DFT results

crystal	space group	case	functional	remark	result
Y3MnPd12 intermetallic	P4/mmm	-	r²SCAN	-	mean Bader charge (Y) 1.74 e; mean Bader charge (Mn) 0.96 e; mean Bader charge (Pd) -0.51 e
K2NaH3Cl6	C2/m	-	GGA-PBEsol	doubtful	hole mass (harmonic mean over directions) 1.718 m_e
Sr5Au2Sn intermetallic	I4/mcm	-	r²SCAN	-	net spin moment (with spin-orbit coupling) 0.25 μB per formula unit
rubidium lanthanum bismuth sulfide (Rb2LaBiS4)	P2/m	-	SevenNet-l3i5 (machine-learned potential)	-	lowest optical phonon at the zone centre (negative if imaginary) 18.75 cm⁻¹
titanium tantalum boride (TiTa2B2)	P4/mbm	-	r²SCAN	-	interband ε2 (3 eV) 15; interband ε2 (5 eV) 11
strontium yttrium uranium phosphide (Sr3Y2UP6)	C2/m	at a temperature of 300 K	r2SCAN+rVV10	-	frequency below which heat is carried (50%) 58 cm-1; frequency below which heat is carried (90%) 111 cm-1
bismuth oxide	P-421c	tin-for-bismuth substitution	r2SCAN with HSE06 band edges	further charges may be stable	transition level above valence band (+1/-1) 2.12 eV; transition level below conduction band (+1/-1) 0.56 eV
cesium yttrium bismuth sulfide (Cs2Y2Bi2S)	I4/mmm	-	HSE	-	calculated band gap with spin-orbit coupling 0.00 eV
Mo3MnGa2C2	P3m1	-	PET-OMat-S (machine-learned potential)	-	elastic constant C44 114.7 GPa; Poisson's ratio (Hill average) 0.269; longitudinal speed of sound in a polycrystal 5.867 km/s; transverse speed of sound in a polycrystal 3.299 km/s; elastic Debye temperature 466.4 K
In3AlNAs3	R3m	-	r²SCAN	-	density of states within about 0.2 eV of the Fermi level 0.079 states/eV per atom
SrPdBr4	I-4m2	-	r2SCAN + SOC	-	r2SCAN gap with the coupling 1.13 eV
Ta2OCl8	C2/m	-	r2SCAN+rVV10	-	energy above hull 75 meV/atom; cohesive energy 4.50 eV/atom; density 3.34 g/cm³; formation energy with spin-orbit coupling -1.772 eV/atom